DFT results

cubic Laves phase ZrV2 by r2SCAN, for the best-conducting or the mean polarisation (remark: above a zero of ε1 at 1.19 eV that is too damped to count) => energy of the first plasmon for the polarisation of highest conductivity or averaged over polarisations 9.67 eV
BaCu2Ga (space group R-3m) by r2SCAN, for the best-conducting or the mean polarisation => energy of the first plasmon for the polarisation of highest conductivity or averaged over polarisations 3.01 eV
K2SbTe3 (space group P4/nmm) by r2SCAN+rVV10, for the best-conducting or the mean polarisation => energy of the first plasmon for the polarisation of highest conductivity or averaged over polarisations 4.34 eV
SrInAl (space group Pnma) by r2SCAN, for the best-conducting or the mean polarisation => energy of the first plasmon for the polarisation of highest conductivity or averaged over polarisations 11.49 eV
La3ZrBi2Sb3 (space group P63/mcm), wavelength: 633, thickness: 10 by r2SCAN+rVV10, for the best-conducting or the mean polarisation (remark: above a zero of ε1 at 1.39 eV that is too damped to count) => energy of the first plasmon for the polarisation of highest conductivity or averaged over polarisations 14.71 eV
CaPdAg (space group Pnma) by r2SCAN, for the best-conducting or the mean polarisation => energy of the first plasmon for the polarisation of highest conductivity or averaged over polarisations 8.27 eV
Li2Sn5 (space group P4/mbm) by r2SCAN, for the best-conducting or the mean polarisation => energy of the first plasmon for the polarisation of highest conductivity or averaged over polarisations 14.13 eV
Li2AgSn2 (space group I41/amd), wavelength: 633, thickness: 10 by PBEsol, for the best-conducting or the mean polarisation (remark: above a zero of ε1 at 1.72 eV that is too damped to count) => energy of the first plasmon for the polarisation of highest conductivity or averaged over polarisations 11.83 eV
Sr3CaPt (space group Pm-3m) by r2SCAN, for the best-conducting or the mean polarisation (remark: above a zero of ε1 at 0.73 eV that is too damped to count) => energy of the first plasmon for the polarisation of highest conductivity or averaged over polarisations 5.48 eV
PbMgTa2O6 (space group R3), wavelength: 633, thickness: 200 by PBEsol, for the best-conducting or the mean polarisation (remark: above a zero of ε1 at 0.25 eV that is too damped to count) => energy of the first plasmon for the polarisation of highest conductivity or averaged over polarisations 2.41 eV
tin antimonide (space group P-3m1), wavelength: 633, thickness: 10 by r2SCAN, for the best-conducting or the mean polarisation (remark: above a zero of ε1 at 0.32 eV that is too damped to count) => energy of the first plasmon for the polarisation of highest conductivity or averaged over polarisations 14.54 eV
BaPtGa3 (space group I4mm) by r2SCAN+rVV10, for the best-conducting or the mean polarisation => energy of the first plasmon for the polarisation of highest conductivity or averaged over polarisations 12.01 eV